crystal	space group	system	functional	remark	result
Cl<sub>8</sub>Np<sub>2</sub>O	Immm	-	r2SCAN+rVV10	-	sizes of spin moments (with spin-orbit coupling, Np) 1.73 μB
Mg<sub>2</sub>Mn<sub>3</sub>O<sub>8</sub>	C2/m	evaluated at temperature T = 300 K	r2SCAN+U	-	median free path (heat carriers) 49 nm; median speed (heat carriers) 4.7 km/s; median lifetime (heat carriers) 9.6 ps
GeIn<sub>4</sub>O<sub>4</sub>	Cmc2<sub>1</sub>	-	DFT (PBEsol)	-	volume 22 Å³/atom
Mg<sub>3</sub>S<sub>2</sub>Se	R3m	-	r2SCAN meta-GGA	without LO-TO splitting	top optical phonon 372 cm-1
WSSe monolayer (S side down) supported on CoSi<sub>2</sub>(110)	-	-	r2SCAN+rVV10	-	unrelaxed work of separation 0.573 J/m²; spacing 2.834 Å; work function of the contact 5.043 eV; change of vacuum level on adding the sheet -1.076 eV
CuAu-type copper indium diselenide	-	holes	r2SCAN + SOC	The undoped crystal's own electrons and holes change the coefficient by 10 μV/K or more up to 10¹⁹ per cm³ at 300 K, up to 10²⁰ at 600 K and up to 10²⁰ at 900 K, and the second set's often at heavier doping and lower temperature too. Those values, of which some even have their sign reversed, hang on the gap, and on giving electrons and holes the same relaxation time. r2SCAN usually makes a gap too narrow	Seebeck coefficient at 900 K (doping 1e+18 per cm³) -52 μV/K; Seebeck coefficient at 900 K (doping 1e+19 per cm³) -13 μV/K; Seebeck coefficient at 900 K (doping 1e+20 per cm³) 228 μV/K; Seebeck coefficient at 900 K (doping 1e+21 per cm³) 157 μV/K
Er3Cu4Sn4	Immm	-	r2SCAN meta-GGA	-	colour CIELAB (L*) 75; colour CIELAB (a*) -1; colour CIELAB (b*) -2; colour CIELAB (C*) 3
Ag<sub>3</sub>InLa<sub>3</sub>Mg<sub>2</sub>	Amm2	-	r2SCAN meta-GGA	-	quadrupole coupling size (In) 90.2 MHz; highest NQR line (In) 15.0 MHz
Cd<sub>2</sub>Na<sub>14</sub>O<sub>9</sub>	P-3	free carriers (electrons)	r2SCAN + SOC	-	Seebeck coefficient at 300 K (doping 1e+18 per cm³) -359 μV/K; Seebeck coefficient at 300 K (doping 1e+19 per cm³) -173 μV/K; Seebeck coefficient at 300 K (doping 1e+20 per cm³) -51 μV/K
MoSeS	P-6m2	N on S's site, in the growth that favours it most	r2SCAN+rVV10 with HSE06 band edges	further charges may be stable	formation energy with Fermi level in mid gap 1.40 eV
tantalum aluminum oxide glass (Ta<sub>0.72</sub>Al<sub>0.28</sub>O<sub>2.22</sub>)	-	-	r2SCAN+rVV10	a learned potential made the glass	harmonic heat capacity (100 K) 0.138 J/(g K); harmonic heat capacity (150 K) 0.205 J/(g K); harmonic heat capacity (200 K) 0.259 J/(g K); harmonic heat capacity (250 K) 0.300 J/(g K); harmonic heat capacity (300 K) 0.332 J/(g K); harmonic heat capacity (400 K) 0.375 J/(g K)
Al<sub>3</sub>Zn	R-3m	-	r2SCAN meta-GGA	-	states at the Fermi level 0.34 per eV per atom
body-centered tetragonal In(001) on cubic PbS(100)	-	-	r2SCAN+rVV10	this method failed a lab check: work of separation	work of separation 0.55 J/m²
Ag6ZrSnSe8	Amm2	-	DFT-LDA	-	density of states within about 0.4 eV of the Fermi level 0.593 states/eV per atom
Co<sub>2</sub>PdTe<sub>4</sub>	Fd-3m	-	r2SCAN meta-GGA	-	reflectance (450 nm) 47 %; reflectance (550 nm) 49 %; reflectance (633 nm) 48 %; reflectance (650 nm) 48 %
O<sub>7</sub>Si<sub>2</sub>TiY	C2	evaluated at temperature T = 300 K	r2SCAN+U	-	frequency below which heat is carried in 100 nm grains (50%) 96 cm-1; frequency below which heat is carried in 100 nm grains (90%) 306 cm-1
PScY	I4/mmm	-	r2SCAN meta-GGA	-	colour CIELAB (L*) 66; colour CIELAB (a*) 4; colour CIELAB (b*) 2; colour CIELAB (C*) 4
orthorhombic AgCNS	Pnnm	biaxial ε<sub>∥</sub> = +2%, (001) plane	HSE06 hybrid DFT	-	theoretical smallest direct gap 3.524 eV
perovskite strontium plutonate	-	-	r2SCAN+U	-	electrons per atom (filled shells, Pu 6d) 1.5; band centre from the valence band top (filled shells, Pu 6d) -3.76 eV; electrons per atom (filled shells, Pu 5f) 4.8; band centre from the valence band top (filled shells, Pu 5f) -1.55 eV; electrons per atom (filled shells, O 2p) 4.9; band centre from the valence band top (filled shells, O 2p) -2.97 eV
BiO<sub>12</sub>Pa<sub>3</sub>Rb<sub>4</sub>	Im-3m	-	r2SCAN meta-GGA	-	energy above hull 5 meV/atom; cohesive energy 5.76 eV/atom; density 7.29 g/cm³; formation energy with spin-orbit coupling -2.831 eV/atom
H<sub>5</sub>MgRb<sub>3</sub>	I4/mcm	holes	r2SCAN + SOC	-	Seebeck coefficient at 300 K (doping 1e+18 per cm³) 528 μV/K; Seebeck coefficient at 300 K (doping 1e+19 per cm³) 332 μV/K; Seebeck coefficient at 300 K (doping 1e+20 per cm³) 152 μV/K; Seebeck coefficient at 300 K (doping 1e+21 per cm³) 46 μV/K
La2FeAgC	P4/mmm	-	r2SCAN meta-GGA	metallic, and in good metals electrons carry most of the heat	bulk over shear modulus 2.06; longitudinal sound speed 4.34 km/s; transverse sound speed 2.36 km/s; mean sound speed 2.63 km/s; Debye temperature 280 K; minimum lattice thermal conductivity 0.64 W/(m K)
Co<sub>3</sub>Ga<sub>4</sub>Mn	P4/mmm	-	r2SCAN meta-GGA	-	resistivity times mean free path along worst axis 28.6 ×10⁻¹⁶ Ω m²; spin polarisation of current 3 %
LaN<sub>2</sub>OTa	Fmmm	-1.5% [100] uniaxial strain	r2SCAN meta-GGA	-	lattice constant a 7.797 Å; lattice constant b 8.059 Å; lattice constant c 8.298 Å; density 9.271 g/cm³; mean distance to the nearest neighbour 2.139 Å; shortest distance from O to its first shell of neighbours 2.015 Å
CaO<sub>12</sub>Pt<sub>2</sub>Sr<sub>7</sub>	R32	-	r2SCAN meta-GGA	-	highest polar longitudinal frequency 597 cm-1
Ge<sub>4</sub>Se<sub>9</sub>	Pca2<sub>1</sub>	N atom occupying a Se lattice site, 4a position with (x, y, z) = (0.18, 0.54, 0.81)	HSE06 hybrid DFT	-	transition level above valence band (+1/-1) 0.81 eV; transition level below conduction band (+1/-1) 1.55 eV
InP/Hg0.1875Mg0.8125Se on InP(110)	-	-	HSE06 + SOC	this method failed a lab check: barrier for electrons	electron barrier from the first layer into the second 0.268 eV
Sm(SeO₃)Cl	Pnma	-	r2SCAN meta-GGA	-	mean Bader basin volume (Sm) 15.8 Å³; mean Bader basin volume (Se) 16.9 Å³; mean Bader basin volume (Cl) 34.9 Å³; mean Bader basin volume (O) 16.6 Å³
L21 AlNi<sub>2</sub>Sc	-	-	r2SCAN meta-GGA	-	highest phonon energy 42 meV
CrMgN<sub>2</sub>	Pna2<sub>1</sub>	-	r2SCAN meta-GGA	-	electrons per atom (filled shells, Cr 3d) 4.3; band centre from the Fermi level (filled shells, Cr 3d) -3.65 eV; electrons per atom (filled shells, N 2p) 4.4; band centre from the Fermi level (filled shells, N 2p) -4.22 eV
DyLi₂Pb intermetallic	Fm3̄m	cell parameters taken from DyPd₂Pb	PBEsol+U	-	density of states within about 0.2 eV of the Fermi level 1.386 states/eV per atom; mean Fermi velocity 0.565 10⁵ m/s; spin polarisation near the Fermi level -88.55 %; largest spin moment on one atom 4.075 μB
PRhS	P2<sub>1</sub>3	-	HSE06 hybrid DFT	-	energy of formation -1.0 eV/atom